Simulation summary

WCuSi in #129 by r2SCAN => unit cell volume 1037 Å³, number of formula units Z 26, volume per atom 13.30 Å³
Zr2TiV3O2 in Imm2 by HSE06 => conventional cell volume 214.8 Å³, number of formula units Z 2, volume per atom 13.42 Å³
Ge2ON2 in #36 by HSE06 => cell volume 278.0 Å³, number of atoms in the cell 20
CrIr3 in #221 by SevenNet-l3i5 (machine-learned potential) => cell volume V (Z = 1) 55.92 Å³
Ba2RuTaO6 in P4/mmm by PBEsol => cell volume V (10 atoms) 131.2 Å³
CsTiO6I in P312 by r²SCAN+D3(BJ) => volume of the conventional unit cell (9 atoms) 155.6 Å³, volume per atom 17.29 Å³
Rb2NbO3F in #8 by r2SCAN => unit cell volume 232.7 Å³, number of formula units Z 2
VMoF8 in #4 by HSE06+D3 => unit cell volume (Z = 2) 284.2 Å³
Ti4Ru2CN in #164 by r2SCAN => unit cell volume (Z = 1) 99.51 Å³
Zr2TiPtSi4 in #6 by PBE => cell volume V 135.0 Å³, number of formula units Z 1, volume per atom 16.87 Å³
KLaCdBr6 in #163 by r²SCAN+rVV10 => unit cell volume (18 atoms) 644.6 Å³
CaPtP in #26 by PBEsol => unit cell volume (Z = 4) 232.1 Å³
TaWO4 in Cmmm by PET-MAD-S 1.6 (machine-learned potential) => unit-cell volume (12 atoms) 136.5 Å³
MoSi2-type Hf2Cu in #139 by PBE => volume of the conventional unit cell (Z = 2) 113.2 Å³, volume per atom 18.87 Å³
CuZn2GaS4 in #8 by HSE06 => volume of the unit cell 312.2 Å³, number of formula units Z 2
Pd3Cu19Ag2Au12 in C2/m by r2SCAN => unit cell volume 1018 Å³, number of formula units Z 2
Ta2O5 in #12 by PBE => unit cell volume 259.2 Å³, number of atoms in the cell 14
VTi5Al2 in #166 by PBEsol => volume of the unit cell (hexagonal axes) 378.6 Å³, number of formula units Z 3, volume per atom 15.78 Å³
HfAu3 in #59 by r2SCAN => cell volume V 143.7 Å³, number of atoms in the cell 8
Ba2Pb2Sb2O in I4/mmm by PBEsol => cell volume 434.4 Å³, number of formula units Z 2
ordered Zr1.5Ti1.5VC2N2 in #10 by PBE => conventional cell volume (16 atoms) 170.9 Å³
HfSn2 in #63 by PBEsol => cell volume (Z = 4) 264.9 Å³, volume per atom 22.07 Å³
Cd2Zn2Se3Te in #8 by r2SCAN => cell volume 433.9 Å³, number of formula units Z 2, volume per atom 27.12 Å³
KVMoCl6 in #1 by r²SCAN+U+rVV10 => unit cell volume (9 atoms) 248.1 Å³
Pb5C3Ge2 in #156 by PBEsol => unit cell volume 225.7 Å³, number of atoms in the cell 10
SrO in P42/mnm by r2SCAN => cell volume 180.6 Å³, number of atoms in the cell 8
Cu2ZnGeS3Te in Cm by HSE06 => volume of the unit cell (16 atoms) 333.1 Å³
TaO(AsO4) in Pnma by r2SCAN => cell volume V (Z = 4) 384.2 Å³
LaV2Cu2 in #166 by r2SCAN => volume of the conventional unit cell (hexagonal axes) 2156 Å³, number of atoms in the cell 120
CaSrTi2O6 in Pmm2 by PBE => unit cell volume 122.7 Å³, number of atoms in the cell 10
PtTaTe5 in #63 by r²SCAN+rVV10 => unit-cell volume (28 atoms) 790.2 Å³
ZnAg6Cl8 in #225 by PET-OMat-S (machine-learned potential) => unit cell volume 1384 Å³, number of formula units Z 4